Formula	Space group	Method	Remark	Result
SnS	P6₃/mmc, no. 194	vdW-DF2	-	unit-cell volume 115.4 Å³; number of formula units Z 2
RbZnI₃	C2/m, no. 12	DFT-PBEsol	-	cell volume V 812.2 Å³; number of atoms in the cell 20
Al₄Se₃S₂	C2/m, no. 12	DFT-PBEsol	-	volume of the conventional unit cell (Z = 2) 347.1 Å³
La₂ScN₃	P3, no. 143	DFT (r2SCAN)	-	conventional cell volume (Z = 12) 1186 Å³
LiCuO₂	P2₁/c, no. 14	r²SCAN+U+rVV10	-	cell volume 140.5 Å³; number of atoms in the cell 16
LuAuGe	P6₃mc, no. 186	MACE-MPA-0 (machine-learned potential)	-	unit-cell volume (Z = 2) 121.4 Å³; volume per atom 20.24 Å³
KAlO₂	Ima2, no. 46	DFT (r2SCAN)	-	unit cell volume 231.5 Å³; number of formula units Z 4
RbC₂O₂	I4/mmm, no. 139	DFT (r2SCAN)	-	unit cell volume 355.6 Å³; number of formula units Z 4; volume per atom 17.78 Å³
(NO)(PF6)	P213	r²SCAN+rVV10	-	cell volume V (Z = 4) 434.5 Å³; volume per atom 12.07 Å³
La₃CO₂	P-3m1, no. 164	DFT (r2SCAN)	-	conventional cell volume 112.0 Å³; number of formula units Z 1
MoAs₂	C2/m, no. 12	DFT (r2SCAN)	-	unit cell volume 203.5 Å³; number of formula units Z 4
WRu₃Si₄	R3, no. 146	SevenNet-l3i5 (machine-learned potential)	-	cell volume (hexagonal axes) 326.5 Å³; number of atoms in the cell 24
chalcopyrite CuInSe2	I-42d	DFT-PBEsol	-	unit cell volume 386.1 Å³; number of atoms in the cell 16; volume per atom 24.13 Å³
B2 YMg	Pm-3m	PET-MAD-S 1.6 (machine-learned potential)	-	unit-cell volume (2 atoms) 55.52 Å³
rocksalt LaS	-	PET-OMat-S (machine-learned potential)	-	volume of the conventional unit cell (8 atoms) 203.2 Å³
cubic ZrO₂	-	rigid-ion Morse (force field)	-	conventional cell volume (Z = 4) 132.1 Å³
Sc₂TiWN₅H	P1, no. 1	DFT (r2SCAN)	-	cell volume V (10 atoms) 102.3 Å³
Na3La3UTe8	R-3m	r²SCAN+rVV10	-	conventional cell volume (hexagonal axes, 45 atoms) 1610 Å³
Ti₂PtPd₃	Pmm2, no. 25	DFT (r2SCAN)	doubtful: it relaxed to a cell whose proportions differ from the given one's by over 8%	conventional cell volume (Z = 1) 91.33 Å³; volume per atom 15.22 Å³
SnO₂	I4/m, no. 87	DFT-PBEsol	-	volume of the unit cell (Z = 8) 365.8 Å³
Al₄Ga₂PAs₂Sb₃	Pm, no. 6	DFT-PBE	-	cell volume V (12 atoms) 314.7 Å³
YAu₃	Pmmn, no. 59	rVV10	-	volume of the unit cell (8 atoms) 166.2 Å³
ScInN₂	I4₁/amd, no. 141	DFT-PBEsol	-	unit cell volume (16 atoms) 189.8 Å³
KVO3	Pbcm	r²SCAN+rVV10	-	conventional cell volume (20 atoms) 303.8 Å³